Computed values

rhombohedral ordered Mg0.5Cd0.5O [R-3m], interstitial magnesium by r²SCAN (remark: with the framework broken) → Mg binding energy (one added atom) -3.09 eV